Ba₃O₉Ti₂Zr in P4/mmm was studied in PBEsol, where its unit-cell volume equals 200.6 Å³, its number of atoms in the cell equals 15 and its volume per atom equals 13.38 Å³. Within r²SCAN, Ga₂SSe in Pmn2₁ is found to have a unit cell volume of 195.4 Å³ and a number of atoms in the cell of 8. Be2SeTe in P-4m2 was studied in r²SCAN+D3(BJ)-ATM, where its unit cell volume equals 78.33 Å³ and its number of formula units Z equals 1. Within PBEsol, Mn₄NiPt₃ in P4/mmm is found to have a unit-cell volume of 110.3 Å³ and a number of formula units Z of 1.